Ta5N6 (space group P63/mcm, #193), at 300 K / r2SCAN meta-GGA / size of cubic forces relative to harmonic forces in per cent for classical thermal motion: 12 / 4ph percentage of the scattering rate of heat-carrying modes: 12 / Wigner coherence term as a percentage of total κL: 3
Nb4TaHfB8 (space group C2/m, #12), +1.5% biaxial strain in the (001) plane / DFT (PBEsol) / mean density of states in a window of roughly ±0.4 eV centred on EF: 0.256 states/eV per atom / E_strain: 9.543 meV per atom / average of the two in-plane principal stresses (tension taken as positive): 9.651 GPa
AlRu3Sc2 (space group Cmmm, #65) / HSE12s / theoretical band gap Eg: 0.00 eV
SbOF2 (space group P-1), (01-1) surface / r2SCAN+rVV10 / surface formation energy: 0.18 J/m²
CdPbCaO2Br2 (space group Cm, #8) / DFT (PBEsol) / B0: 42 GPa
Au2Sc2Y (space group P4/mbm, #127) / r2SCAN meta-GGA / bulk resistivity times mean free path along the axis where the product is largest: 19.1 ×10⁻¹⁶ Ω m² / transport spin polarization Pt: -5 %
SnAmCrEuO6 (space group F-43m, #216) / HSE06 hybrid DFT / max abs(m) in Eu atomic spheres: 6.76 μ_B / max abs(m) in Am atomic spheres: 5.92 μ_B / max abs(m) in Cr atomic spheres: 2.39 μ_B
Ir4Si5 (space group P-4c2), 193Ir Mössbauer spectrum / r2SCAN meta-GGA / average Mössbauer isomer shift (IS) referenced to iridium metal: -0.17 mm/s